SevenNet-l3i5 (machine-learned potential) gives Li3RhO4 in Cmmm (remark: not the ground state) a lowest optical phonon frequency at Γ (imaginary shown as negative) of 161.6 1/cm.
HSE06 predicts that MnRhTe in F-43m has a lowest optical phonon frequency at Γ (imaginary shown as negative) of 166.1 1/cm.